First-principles data

r²SCAN predicts that Al$_{2}$ZnMo (No. 139) has an energy of formation of -0.3 eV/atom.
r²SCAN gives FrScSe$_{2}$O$_{8}$ (No. 147) an energy of formation of -1.7 eV/atom.
rMS-RPBEl gives PtNiNb (No. 59) (2/2 superlattice) (remark: doubtful: it includes the strain energy of another functional's geometry) an energy of formation of -0.5 eV/atom.
r²SCAN predicts that a random substitutional alloy of Sr$_{0.1}$Ba$_{0.9}$WO$_{4}$ (No. 88) has an energy of formation of -2.9 eV/atom.
mBEEF gives Hg$_{7}$STe$_{6}$ (No. 119) (remark: doubtful: it includes the strain energy of another functional's geometry) an energy of formation of -0.2 eV/atom.
LDA predicts that SnCd$_{2}$SiAsSb$_{3}$ (No. 1) has an energy of formation of 0.0 eV/atom.
r²SCAN gives La2Mo3O12 (C2/c) an energy of formation of -2.7 eV/atom. In experiments on La2Mo3O12 (C2/c), the formation enthalpy is -4324 kJ/mol (monoclinic).
r²SCAN gives TaC (tantalum carbide) (No. 194) an energy of formation of -0.6 eV/atom. In experiments on TaC (Fm-3m), the formation enthalpy is -143.6 kJ/mol, or -0.7442 eV/atom (298 K).
HSE06 predicts that Hf$_{3}$N$_{4}$ (hafnium(IV) nitride) (No. 63) has an energy of formation of -1.7 eV/atom.
HSEsol predicts that Ga$_{16}$PtSr$_{7}$Te$_{16}$Se$_{16}$ (No. 3) has an energy of formation of -0.9 eV/atom.
r²SCAN+rVV10 gives Bi$_{5}$Ba$_{3}$ (No. 43) an energy of formation of -0.9 eV/atom.
r²SCAN predicts that Cu2Cr3TaS8 (R-3m) has an energy of formation of -1.0 eV/atom.
HSE06 predicts that BeTe (beryllium telluride) (No. 136) has an energy of formation of -0.4 eV/atom.
PBEsol predicts that Zr4CoGa (P4/mcc) has an energy of formation of -0.4 eV/atom.
r²SCAN+rVV10 predicts that Sn$_{3}$Cs$_{2}$Se$_{7}$ (No. 15) has an energy of formation of -0.7 eV/atom.
r²SCAN gives AuScO (P4/nmm) an energy of formation of -2.4 eV/atom.
r²SCAN predicts that Al$_{4}$Pd$_{6}$Sr (No. 187) has an energy of formation of -0.8 eV/atom.
r²SCAN predicts that GaRuFe$_{2}$C (No. 123) has an energy of formation of 0.0 eV/atom.
r²SCAN+rVV10 gives Cu(AsF$_{6}$)$_{2}$ (copper(II) hexafluoroarsenate) (No. 2) an energy of formation of -2.2 eV/atom.
r²SCAN predicts that CuMg$_{2}$ (No. 180) has an energy of formation of -0.1 eV/atom. Measurements on CuMg2 (Fddd) find a formation enthalpy of -6.95 kcal/mol (298 K).
optPBE-vdW gives CuAg3Zn2Ge2Se8 (C2) (remark: doubtful: it includes the strain energy of another functional's geometry) an energy of formation of -0.3 eV/atom.
LDA gives C$_{18}$H$_{12}$Cl$_{4}$ (No. 2) (remark: doubtful: it includes the strain energy of another functional's geometry) an energy of formation of -0.1 eV/atom.
r²SCAN predicts that Pt$_{2}$LaO$_{4}$ (No. 88) has an energy of formation of -1.8 eV/atom.
r²SCAN+rVV10 gives EuBi3O4Br4 (P4mm) an energy of formation of -1.7 eV/atom.